DFT results

## CuVO3 (Im-3)
DFT-r2SCAN results
states at the Fermi level per eV per atom of its element (Cu 3d): 0.27
states at the Fermi level per eV per atom of its element (V 3d): 0.82
states at the Fermi level per eV per atom of its element (O 2p): 0.072

## CsPt(SO4)2 (P-1)
DFT-r2SCAN results
calculated band gap: 0.53 eV